Computed values

Calculations on MnFePtNi (Pmmm, no. 47) with SevenNet-l3i5 (machine-learned potential) yield a volume of the conventional unit cell of 50.71 Å³ and a number of atoms in the cell of 4. Calculations on AgInSeTe (R3m, no. 160) with DFT (r2SCAN) yield a volume of the conventional unit cell (hexagonal axes) of 375.6 Å³ and a number of formula units Z of 3. Calculations on Cd4MgS3Se2 (Cm, no. 8) with SevenNet-0 (machine-learned potential) yield a volume of the conventional unit cell of 541.3 Å³ and a number of formula units Z of 2. With DFT (r2SCAN), we obtain for Cs3SiSe3 (C2/m) a volume of the conventional unit cell (28 atoms) of 1084 Å³ and a volume per atom of 38.71 Å³. With vdW-DF3-opt2, we obtain for CsKMgSe2 (I-4m2, no. 119) a volume of the conventional unit cell of 336.1 Å³ and a number of atoms in the cell of 10. With r2SCAN+D4, we obtain for Si(NH3)H3I (R3m, no. 160) a volume of the conventional unit cell (hexagonal axes) of 543.8 Å³ and a number of atoms in the cell of 27. With DFT (PBEsol), we obtain for PtCu2Al2 (P3m1, no. 156) a volume of the conventional unit cell (5 atoms) of 72.58 Å³. With OFR2, we obtain for InGa3PSb3 (R3m, no. 160) a volume of the conventional unit cell (hexagonal axes, 24 atoms) of 658.2 Å³. Calculations on Nb2RuCu (P4/mmm, no. 123) with DFT (PBEsol) yield a volume of the conventional unit cell (4 atoms) of 60.55 Å³. With SevenNet-l3i5 (machine-learned potential), we obtain for Fe2AlB2 (Cmmm, no. 65) a volume of the conventional unit cell of 92.45 Å³ and a number of formula units Z of 2. Calculations on ScAu2 (I4/mmm, no. 139) with vdW-DF2 yield a volume of the conventional unit cell of 123.2 Å³ and a number of formula units Z of 2. Calculations on Ti3AlO6 (R3, no. 146) with MACE-MPA-0 (machine-learned potential) yield a volume of the conventional unit cell (hexagonal axes, Z = 3) of 304.7 Å³ and a volume per atom of 10.16 Å³.